Simulation summary

* rhombohedral Pt (R3̄m), (0001) plane strained biaxially by -2%: MS2 mean density of states in a window of roughly ±0.2 eV centred on E_F 1.484 states/eV per atom, average band velocity magnitude at E_F 4.417 10⁵ m/s
* monoclinic K₂Sb₄S₇ (C2/c): r²SCAN+rVV10 frequency of the lowest Γ-point optical mode 30 cm^-1, frequency of the highest optical mode at the Γ point (LO–TO splitting included) 352 cm^-1, average polar-mode frequency ⟨ω⟩ 74 cm^-1
* TiTe3 (P21/m): r²SCAN+rVV10 calculated density 6.56 g cm⁻³, energy above the lowest-energy combination of other phases 40 meV atom⁻¹, E_coh per atom 3.69 eV per atom, DOS(E_F) 0.34 per eV per atom
* a-O₆₆.₆₇Ti₃₃.₃₃, Fe dopant on a Ti site, mean across sites: HSE06 (remark: this method missed its lab check; a learned potential made the glass) E_t − E_V, vertical transition 0 → -1 2.57 eV, vertical charge transition level below the CBM, charge 0 to -1 1.67 eV, E_t − E_V, vertical transition -1 → 0 0.07 eV, vertical charge transition level below the CBM, charge -1 to 0 4.18 eV